First-principles data

Fe1 Ga2 Mn1 (Pmmn) | r2SCAN | formation enthalpy: -0.13 eV atom⁻¹
Cr1 O14 Zn13 (P1) | PBEsol | formation enthalpy: -1.43 eV atom⁻¹
Ni1 Ru1 Sc2 (Fm-3m) | r2SCAN | formation enthalpy: -0.60 eV atom⁻¹
Ge6 S3 Sn1 Te4 (Cm) | LDA | formation enthalpy: -0.16 eV atom⁻¹